Compound, Symmetry, Case, Functional, Remark, Result
H2 K1 P1 S4, I222, -, DFT (r2SCAN), -, distance to the next valence band 0.46 eV
As1 Li1 O2, P2_1/m, -, rev-vdW-DF2, -, formation energy -1.63 eV/atom
Fe3Ni3P2, C2, -, DFT (r2SCAN), -, states at the Fermi level per eV per atom of its element (Fe 3d) 0.54; states at the Fermi level per eV per atom of its element (Ni 3d) 0.38; states at the Fermi level per eV per atom of its element (P 3p) 0.17
Ba1 Mg1 Pt1, P4/nmm, -, DFT (r2SCAN), -, mean Bader charge (Ba) 1.13 e; mean Bader charge (Mg) 1.48 e; mean Bader charge (Pt) -2.60 e
K1 Mn1 Na2 O3, Pnma, -, DFT (r2SCAN), -, largest spin moment on one atom 3.660 μB
EuCuOSe, P4/nmm, -, DFT (r2SCAN), -, elastic constant (C11) 136 GPa; elastic constant (C12) 38.0 GPa; elastic constant (C13) 35.3 GPa; elastic constant (C33) 73.7 GPa; elastic constant (C44) 22.1 GPa; elastic constant (C66) 41.8 GPa
Pt2 Sn3 Sr2, C2/m, -, DFT (r2SCAN), -, permittivity at 633 nm (ε1) -3.8; permittivity at 633 nm (ε2) 16
Ag2 Au9 Sn1, P4/mmm, "neutral C in an interstitial position, 24-atom supercell", vdW-DF3-opt1, -, density of states within about 0.4 eV of the Fermi level 0.324 states/eV per atom
Bi4 La2 Zn1, P-4m2, -, r2SCAN+rVV10, -, permittivity at 633 nm (ε1) 8.2; permittivity at 633 nm (ε2) 16
ordered Mo0.5W1.5Ta, P4/mmm, -, EAM (force field), -, bulk modulus 256 GPa
Mo2Rh2Pt5, C2/m, -, DFT (r2SCAN), -, shear modulus 129 GPa; Young's modulus 337 GPa; Poisson ratio 0.30; density 17.1 g/cm³; hydrostatic bulk modulus 286 GPa; universal anisotropy index 0.49
F1 Lu1 O3 Se1, P2_1/c, -, hybrid DFT (HSE06), -, electronic permittivity 3.32; refractive index 1.82; birefringence 0.145; reflectance below the gap 0.085; electronic polarisability 8.09 Å³ per formula unit
Fe17 La2, R-3m, -1% isotropic strain within the (0001) plane, DFT (r2SCAN), -, density of states within about 0.4 eV of the Fermi level 0.673 states/eV per atom; spin polarisation near the Fermi level -54.72 %; largest spin moment on one atom 2.714 μB
Hg1 Se1 Sn1, Cmme, -, r2SCAN+rVV10, has imaginary modes, most imaginary phonon frequency -50 cm-1; highest phonon frequency 158 cm-1
Bi2SSeCl2, Cm, -, r2SCAN+D3(BJ), -, lattice constant a 7.036 Å; lattice constant b 4.063 Å; lattice constant c 12.14 Å; density 5.740 g/cm³; mean distance to the nearest neighbour 2.825 Å; mean distance from S to its 3 nearest neighbours 2.723 Å
Br4 Ga1 Hg1 Na1, C2/m, -, r2SCAN+rVV10, -, "electrons per atom (filled shells, Hg 5d) 10; band centre from the valence band top (filled shells, Hg 5d) -4.29 eV; electrons per atom (filled shells, Ga 4s) 1.0; band centre from the valence band top (filled shells, Ga 4s) -7.83 eV; electrons per atom (filled shells, Ga 4p) 1.6; electrons per atom (filled shells, Br 4p) 5.4"